{"formula": "Sn₄Co₃", "sg": "No. 166", "xc": "PBEsol+DMFT", "electronic heat capacity coefficient [mJ/(mol K²)]": 26.348}